r2SCAN with HSE06 band edges predicts that F vacancy in Rb2NaHoF6 (I4/m) (site 4e at 0 0 0.26, in the growth that favours it most) has a formation energy with Fermi level at valence band top (charge +1) of -6.04 eV, a formation energy with Fermi level at valence band top (charge 0) of 0.99 eV and a formation energy with Fermi level at valence band top (charge -1) of 9.50 eV.

r²SCAN predicts that ErRhGe (Pnma) has a bulk modulus of 134 GPa.

r²SCAN predicts that Gd$_{3}$ScO (Pm-3m) (+1.2% biaxial strain in the (001) plane) (remark: not the ground state) has a lowest optical phonon at the zone centre (negative if imaginary) of 85.48 cm⁻¹.

PBEsol predicts that CoCu$_{2}$Al$_{2}$ (I4/mmm) has a lattice constant a of 2.694 Å, a lattice constant c of 17.56 Å, a density of 6.253 g/cm³ and a mean distance to the nearest neighbour of 2.515 Å.